When conduction electrons in bismuth(III) oxide (Bi2O3) (P2_1/c) is calculated with r²SCAN + spin-orbit coupling, the Seebeck coefficient at 600 K (doping 1e+18 per cm³) is -706 μV/K, the Seebeck coefficient at 600 K (doping 1e+19 per cm³) is -508 μV/K, the Seebeck coefficient at 600 K (doping 1e+20 per cm³) is -310 μV/K and the Seebeck coefficient at 600 K (doping 1e+21 per cm³) is -119 μV/K.